Task: estimate the r2SCAN+U result for Cr2VO5 (space group I41/amd) (remark: without LO-TO splitting).
Answer: maximum zone-center phonon frequency (no LO-TO splitting) 874 cm⁻¹

Task: estimate the DFT-PBEsol result for ZrGa2Al3 (space group C2/c) (remark: without LO-TO splitting).
Answer: maximum zone-center phonon frequency (no LO-TO splitting) 348 cm⁻¹